CuSeO4·H2O in P-1
functional: r2SCAN+U
magnetisation μ_0M: 0.12 T